Calculated properties

rev-vdW-DF2 run on trigonal Ta2WTe6 [P3m1, #156] finished: volumetric mass density = 9.22 g/cm^3, energy above the convex hull of competing phases = 42 meV/atom, DOS at EF = 0.78 per eV per atom
DFT (r2SCAN) run on cubic Mg2CoH6 [Fm-3m, #225] finished: volumetric mass density = 2.95 g/cm^3, E_coh = 2.70 eV atom⁻¹, DOS at EF = 0.12 per eV per atom
DFT (r2SCAN) run on hexagonal HfPdZn [P-62m, #189] finished: volumetric mass density = 11.51 g/cm^3, E_coh = 4.54 eV atom⁻¹, DOS at EF = 0.54 per eV per atom
DFT (r2SCAN) run on trigonal CsCu3O2 [P-3m1, #164] finished: volumetric mass density = 4.68 g/cm^3, energy above the convex hull of competing phases = -15 meV/atom, E_coh = 3.83 eV atom⁻¹
r2SCAN+U+rVV10 run on tetragonal Rb2VBr4F2 [I4/mmm, #139] finished: volumetric mass density = 3.80 g/cm^3, energy above the convex hull of competing phases = 17 meV/atom
DFT (r2SCAN) run on monoclinic NaMo2S4 [P2/c, #13] finished: volumetric mass density = 4.41 g/cm^3, energy above the convex hull of competing phases = 206 meV/atom, E_coh = 4.27 eV atom⁻¹, DOS at EF = 0.46 per eV per atom
DFT (r2SCAN) run on Fe2NiPd [Pmmm] finished: volumetric mass density = 9.21 g/cm^3, E_coh = 4.61 eV atom⁻¹, DOS at EF = 0.587 per eV per atom
DFT (r2SCAN) run on monoclinic Cs4P2O7 [Cm, #8] finished: volumetric mass density = 3.87 g/cm^3, energy above the convex hull of competing phases = 37 meV/atom, E_coh = 4.64 eV atom⁻¹
DFT (PBE) run on monoclinic Sb3AsO6 [P21, #4] finished: volumetric mass density = 4.54 g/cm^3, E_coh = 4.24 eV atom⁻¹
DFT (PBE) run on K4SnO4 [P-1] finished: volumetric mass density = 2.98 g/cm^3, energy above the convex hull of competing phases = -111 meV/atom, E_coh = 3.64 eV atom⁻¹; vs measured: density = 3.12 g/cm³
r2SCAN+rVV10 run on rhombohedral KNb(AsO4)2 [R-3, #148] finished: volumetric mass density = 3.91 g/cm^3, energy above the convex hull of competing phases = 28 meV/atom, E_coh = 4.99 eV atom⁻¹
DFT (r2SCAN) run on RbTaO3 [Pm-3m] finished: volumetric mass density = 7.96 g/cm^3, energy above the convex hull of competing phases = 24 meV/atom, E_coh = 6.28 eV atom⁻¹
r2SCAN+rVV10 run on MgBe2Se3 [Cmc21] finished: volumetric mass density = 3.93 g/cm^3, energy above the convex hull of competing phases = 39 meV/atom, E_coh = 4.03 eV atom⁻¹
DFT (r2SCAN) run on rhombohedral CaLa3As3 [R3c, #161] finished: volumetric mass density = 5.83 g/cm^3, energy above the convex hull of competing phases = 72 meV/atom, E_coh = 4.72 eV atom⁻¹, DOS at EF = 0.75 per eV per atom
r2SCAN+D4 run on trigonal Ge2Sb2Te2Se3 [P-3m1, #164] finished: volumetric mass density = 5.93 g/cm^3, energy above the convex hull of competing phases = 45 meV/atom
DFT (r2SCAN) run on orthorhombic ScIrSb [Pnma, #62] finished: volumetric mass density = 10.25 g/cm^3, energy above the convex hull of competing phases = 87 meV/atom, E_coh = 5.45 eV atom⁻¹, DOS at EF = 0.42 per eV per atom
r2SCAN+D4 run on triclinic (N3S4)(HSO4) [P1, #1] finished: volumetric mass density = 2.16 g/cm^3, energy above the convex hull of competing phases = 251 meV/atom
r2SCAN+rVV10 run on trigonal NiTiNbSe6 [P3m1, #156] finished: volumetric mass density = 5.93 g/cm^3, E_coh = 4.51 eV atom⁻¹, DOS at EF = 0.40 per eV per atom
r2SCAN+rVV10 run on pyrite-type manganese ditelluride finished: volumetric mass density = 6.28 g/cm^3, energy above the convex hull of competing phases = 5 meV/atom, E_coh = 3.23 eV atom⁻¹; vs measured: density = 6.15 g/cm³ (from lattice constant)
DFT (r2SCAN) run on Zr5BeIn3 [P63/mcm] finished: volumetric mass density = 7.08 g/cm^3, energy above the convex hull of competing phases = 16 meV/atom, E_coh = 4.74 eV atom⁻¹
DFT (r2SCAN) run on PdAg [Fd-3m] finished: volumetric mass density = 11.17 g/cm^3, energy above the convex hull of competing phases = -22 meV/atom, E_coh = 3.56 eV atom⁻¹, DOS at EF = 0.53 per eV per atom
r2SCAN+U run on orthorhombic KBaFeO3 [Cmce, #64] finished: volumetric mass density = 4.33 g/cm^3, energy above the convex hull of competing phases = -51 meV/atom
r2SCAN+U run on tetragonal La3Mn2As2F7 [P4mm, #99] finished: volumetric mass density = 4.76 g/cm^3
DFT (PBE) run on rhombohedral Cr6Be7 [R-3m, #166] finished: volumetric mass density = 5.09 g/cm^3, energy above the convex hull of competing phases = 48 meV/atom, E_coh = 4.05 eV atom⁻¹, DOS at EF = 0.53 per eV per atom
DFT (PBEsol) run on tetragonal SrAlSi3 [I4mm, #107] finished: volumetric mass density = 3.32 g/cm^3, DOS at EF = 0.30 per eV per atom
DFT (r2SCAN) run on trigonal Lu2YAl3 [P-3m1, #164] finished: volumetric mass density = 6.53 g/cm^3, energy above the convex hull of competing phases = 37 meV/atom, E_coh = 4.34 eV atom⁻¹, DOS at EF = 0.34 per eV per atom
r2SCAN+rVV10 run on monoclinic (Se2S6)(I2) [C2/c, #15] finished: volumetric mass density = 3.20 g/cm^3, E_coh = 2.64 eV atom⁻¹
r2SCAN+rVV10 run on GeH4 [I41] finished: volumetric mass density = 2.67 g/cm^3, energy above the convex hull of competing phases = 180 meV/atom, E_coh = 2.50 eV atom⁻¹
DFT (PBE) run on MgHfPt2Sb2 [I-42d] finished: volumetric mass density = 10.65 g/cm^3, energy above the convex hull of competing phases = -100 meV/atom, E_coh = 4.90 eV atom⁻¹, DOS at EF = 0.01 per eV per atom
r2SCAN+rVV10 run on orthorhombic PbReO4Cl [Pmn21, #31] finished: volumetric mass density = 7.04 g/cm^3, energy above the convex hull of competing phases = -13 meV/atom, E_coh = 5.11 eV atom⁻¹
DFT (r2SCAN) run on cubic LiLuTl6 [Fm-3m, #225] finished: volumetric mass density = 11.22 g/cm^3, energy above the convex hull of competing phases = 49 meV/atom, E_coh = 2.42 eV atom⁻¹, DOS at EF = 0.37 per eV per atom
DFT (PBE) run on monoclinic Ca2Sc3Ge2Si2 [P21/c, #14] finished: volumetric mass density = 3.56 g/cm^3, energy above the convex hull of competing phases = 29 meV/atom, E_coh = 4.38 eV atom⁻¹, DOS at EF = 0.58 per eV per atom